r²SCAN run on Al3IrLa3Sn2 (P-62m, #189) finished: electrons per atom (filled shells, Al 3p) = 2.0, band centre from the Fermi level (filled shells, Al 3p) = -3.11 eV, electrons per atom (filled shells, Sn 5s) = 1.3, band centre from the Fermi level (filled shells, Sn 5s) = -7.50 eV, electrons per atom (filled shells, Sn 5p) = 2.8, band centre from the Fermi level (filled shells, Sn 5p) = -2.18 eV
r²SCAN run on Ba2In3Sn4Zn (P-4m2, #115) finished: shear modulus = 14.4 GPa, Young's modulus = 38.8 GPa, Poisson ratio = 0.35, density = 6.35 g/cm³, hydrostatic bulk modulus = 42.6 GPa, universal anisotropy index = 1.7
r²SCAN+rVV10 run on Pb3Se6Tl2U (C2/m, #12) finished: field gradient Vzz (Tl) = 2.05 ×10²¹ V/m², field gradient's asymmetry (Tl) = 0.26
r²SCAN run on NbPd2 (Immm, #71), dilute solid solution of calcium (remark: it replaces Nb) finished: heat of solution at saturation = 1.64 eV, change of volume = 6.7 Å³ per solute atom
r²SCAN shifted to the HSE06 gap run on AgAl2CuO4 (P-6m2, #187) finished: computed onset above band gap = 1.22 eV, onset of direct absorption at 10 per μm = 4.22 eV, direct absorption at 589 nm = 0.00 per μm, efficiency of an ideal solar cell 0.5 μm thick by direct absorption = 0.7 %
MACE-MPA-0 (machine-learned potential) run on Cl5Na2Ni (I4mm, #107) (remark: doubtful: it relaxed to a cell whose proportions differ from the given one's by over 8%) finished: formation energy = -1.2 eV/atom
HISS run on FeMoCo16 (C2/m) finished: density of states within about 0.4 eV of the Fermi level = 0.222 states/eV per atom, spin polarisation near the Fermi level = 13.94 %, largest spin moment on one atom = 3.291 μB
r²SCAN run on yttrium fluorosulfide (R-3m, #166) finished: elastic constant (C11) = 149 GPa, elastic constant (C12) = 48.9 GPa, elastic constant (C13) = 45.4 GPa, elastic constant (C33) = 166 GPa, elastic constant (C44) = 23.6 GPa, elastic constant (C14) = -9.8 GPa
HSE run on CuAlTe1.5Se0.5 (I-42d, #122), random-alloy phase finished: gaps to the conduction edge at other points (near k = (0.06, 0, 1)) = 2.38 eV, gaps to the conduction edge at other points (zone-boundary point k = (0.5, 0.5, 0)) = 2.52 eV
r²SCAN run on Ag2InRh (P4/mmm, #123) finished: reflectance (450 nm) = 47 %, reflectance (550 nm) = 46 %, reflectance (633 nm) = 50 %, reflectance (650 nm) = 52 %
r²SCAN run on Y4CuS2 (Cmcm) finished: bulk modulus = 76 GPa
r²SCAN run on Mg3ZnSe4 (P-43m) finished: band edge's slope at 300 K (valence edge at a fixed lattice) = 0.40 meV/K, band edge's zero point shift (valence edge at a fixed lattice) = 84 meV, band edge's shift at 300 K (valence edge at a fixed lattice) = 169 meV